First-principles data

Formula & Space group & Method & Remark & net spin moment [μ_B/atom] & measured \\
\hline
YPtGe & Pnma & r2SCAN & - & 0.00 & - \\
CrVO4-type GaPO4 & - & r2SCAN+D4 & - & 0.00 & - \\
NbSeI & R3m & r2SCAN+rVV10 & the magnetic order is undecided & 0.17 & - \\
ZnCsCl3 & Amm2 & r2SCAN+rVV10 & - & 0.00 & - \\
NbRaO3 & Pm-3m & r2SCAN & the magnetic order is undecided & 0.03 & - \\
Sc7Mn2S10 & C2/m & r2SCAN & - & 0.00 & - \\
V2K2Sb2O7 & P-3m1 & PBE+U & - & 0.00 & - \\
AuNaTe & P63/mmc & r2SCAN & - & 0.00 & - \\
PaScBa2O6 & I4/m & r2SCAN & - & 0.00 & - \\
Bi & I4/mcm & r2SCAN+rVV10 & - & 0.00 & - \\
ScCuSi & I4/mmm & r2SCAN & - & 0.00 & - \\
hexagonal Bi2Ge2Te5 & P-3m1 & r2SCAN+rVV10 & - & 0.00 & - \\
Cu2Si3P5 & C2 & r2SCAN & - & 0.00 & - \\
CrSb3 & Im-3 & r2SCAN & the magnetic order is undecided & 0.75 & - \\
CoSrGe2O6 & R-3 & r2SCAN+U & the magnetic order is undecided & 0.30 & - \\
AuAgCs2O2 & Fmmm & r2SCAN & - & 0.00 & - \\
PtBaNaH5 & Pmmm & HSE06 & - & 0.00 & - \\
SnBaLi2Se4 & I-42m & r2SCAN+rVV10 & - & 0.00 & - \\
MnLaGeF & P4/nmm & r2SCAN+rVV10 & - & 0.00 & - \\
LuAsTe & P4/nmm & PBE & - & 0.00 & - \\
Be2PdRu & Fm-3m & r2SCAN & - & 0.00 & - \\
Pd2Pt3Ga & Cm & r2SCAN & - & 0.00 & - \\
HoN & Fm-3m & r2SCAN & 4f moments left out & 0.00 & saturation moment per atom 4.6 μB (0 K) \\
Be2Co3Sc & P6/mmm & PBE & - & 0.38 & - \\